Computed values

When CaAl2O4 (P21/m) is calculated with r2SCAN, the rms displacement along one axis at 298 K (Ca) is 0.070 Å, the rms displacement along one axis at 298 K (Al) is 0.056 Å and the rms displacement along one axis at 298 K (O) is 0.063 Å.
When BiRuS (P2₁/c) is calculated with r2SCAN, the rms displacement along one axis at 298 K (Bi) is 0.064 Å, the rms displacement along one axis at 298 K (Ru) is 0.057 Å and the rms displacement along one axis at 298 K (S) is 0.066 Å.
We ran r2SCAN+rVV10 on lead tetrafluoride (I4/mmm) and found that its rms displacement along one axis at 298 K (Pb) is 0.095 Å and its rms displacement along one axis at 298 K (F) is 0.148 Å.
When TlSmSe₂ (R3̄m) is calculated with r2SCAN+rVV10, the rms displacement along one axis at 298 K (Tl) is 0.149 Å, the rms displacement along one axis at 298 K (Sm) is 0.096 Å and the rms displacement along one axis at 298 K (Se) is 0.100 Å.
We ran r2SCAN on NdEr₃S₆ (P2₁/m) and found that its rms displacement along one axis at 298 K (Nd) is 0.080 Å, its rms displacement along one axis at 298 K (Er) is 0.084 Å and its rms displacement along one axis at 298 K (S) is 0.085 Å.
We ran r2SCAN on SrAgP (P6₃/mmc) and found that its rms displacement along one axis at 298 K (Sr) is 0.098 Å, its rms displacement along one axis at 298 K (Ag) is 0.104 Å and its rms displacement along one axis at 298 K (P) is 0.098 Å.
We ran r2SCAN on xenotime erbium phosphate and found that its rms displacement along one axis at 298 K (Er) is 0.059 Å, its rms displacement along one axis at 298 K (P) is 0.058 Å and its rms displacement along one axis at 298 K (O) is 0.079 Å.
When ScAlWO₆ (P3̄1c) is calculated with r2SCAN, the rms displacement along one axis at 298 K (Sc) is 0.072 Å, the rms displacement along one axis at 298 K (Al) is 0.065 Å, the rms displacement along one axis at 298 K (W) is 0.057 Å and the rms displacement along one axis at 298 K (O) is 0.069 Å.
We ran r2SCAN on CdIn2GeN4 (I-42m) and found that its rms displacement along one axis at 298 K (Cd) is 0.083 Å, its rms displacement along one axis at 298 K (In) is 0.071 Å, its rms displacement along one axis at 298 K (Ge) is 0.062 Å and its rms displacement along one axis at 298 K (N) is 0.075 Å.
We ran r2SCAN on InGa₂CrS₆ (C2/c) and found that its rms displacement along one axis at 298 K (In) is 0.100 Å, its rms displacement along one axis at 298 K (Ga) is 0.091 Å, its rms displacement along one axis at 298 K (Cr) is 0.078 Å and its rms displacement along one axis at 298 K (S) is 0.105 Å.
We ran r2SCAN on Cu₃AuS₂ (P1) and found that its rms displacement along one axis at 298 K (Cu) is 0.158 Å, its rms displacement along one axis at 298 K (Au) is 0.128 Å and its rms displacement along one axis at 298 K (S) is 0.115 Å.
We ran r2SCAN on TiRhSi (Pnma) and found that its rms displacement along one axis at 298 K (Ti) is 0.076 Å, its rms displacement along one axis at 298 K (Rh) is 0.062 Å and its rms displacement along one axis at 298 K (Si) is 0.069 Å.
We ran r2SCAN on Pr₃UO₆Cl₃ (P6₃/m) and found that its rms displacement along one axis at 298 K (Pr) is 0.079 Å, its rms displacement along one axis at 298 K (U) is 0.067 Å, its rms displacement along one axis at 298 K (O) is 0.087 Å and its rms displacement along one axis at 298 K (Cl) is 0.105 Å.
When NdBO3 (Pnma) is calculated with r2SCAN, the rms displacement along one axis at 298 K (Nd) is 0.069 Å, the rms displacement along one axis at 298 K (B) is 0.073 Å and the rms displacement along one axis at 298 K (O) is 0.087 Å.
When V₅Ge₃ (P6₃/mcm) is calculated with r2SCAN, the rms displacement along one axis at 298 K (V) is 0.072 Å and the rms displacement along one axis at 298 K (Ge) is 0.066 Å.
When monoclinic potassium hexachlorotellurate is calculated with r2SCAN+rVV10, the rms displacement along one axis at 298 K (K) is 0.221 Å and the rms displacement along one axis at 298 K (Cl) is 0.204 Å.
When TmBi₂O₄Br (P4/mmm) is calculated with r2SCAN, the rms displacement along one axis at 298 K (Tm) is 0.076 Å, the rms displacement along one axis at 298 K (Bi) is 0.074 Å, the rms displacement along one axis at 298 K (O) is 0.084 Å and the rms displacement along one axis at 298 K (Br) is 0.119 Å.
We ran r2SCAN+rVV10 on Ge₂SiSe₄ (P2₁/c) and found that its rms displacement along one axis at 298 K (Ge) is 0.142 Å, its rms displacement along one axis at 298 K (Si) is 0.115 Å and its rms displacement along one axis at 298 K (Se) is 0.128 Å.
We ran r2SCAN on Li6Zr2O7 (C2/c) and found that its rms displacement along one axis at 298 K (Li) is 0.113 Å, its rms displacement along one axis at 298 K (Zr) is 0.060 Å and its rms displacement along one axis at 298 K (O) is 0.093 Å.
We ran r2SCAN on CaTaAsO₆ (P3̄1c) and found that its rms displacement along one axis at 298 K (Ca) is 0.088 Å, its rms displacement along one axis at 298 K (Ta) is 0.078 Å, its rms displacement along one axis at 298 K (As) is 0.067 Å and its rms displacement along one axis at 298 K (O) is 0.083 Å.
When CaMg₃Si₄O₁₂ (C2) is calculated with r2SCAN, the rms displacement along one axis at 298 K (Ca) is 0.080 Å, the rms displacement along one axis at 298 K (Mg) is 0.077 Å, the rms displacement along one axis at 298 K (Si) is 0.062 Å and the rms displacement along one axis at 298 K (O) is 0.080 Å.
We ran r2SCAN on CuCoSnS₄ (Imma) and found that its rms displacement along one axis at 298 K (Cu) is 0.104 Å, its rms displacement along one axis at 298 K (Co) is 0.066 Å, its rms displacement along one axis at 298 K (Sn) is 0.078 Å and its rms displacement along one axis at 298 K (S) is 0.076 Å.
We ran r2SCAN+U on MgVO₃ (Cmcm) and found that its rms displacement along one axis at 298 K (Mg) is 0.081 Å, its rms displacement along one axis at 298 K (V) is 0.073 Å and its rms displacement along one axis at 298 K (O) is 0.103 Å.
When β-VO(PO4) (Pnma) is calculated with r2SCAN, the rms displacement along one axis at 298 K (V) is 0.081 Å, the rms displacement along one axis at 298 K (P) is 0.076 Å and the rms displacement along one axis at 298 K (O) is 0.103 Å.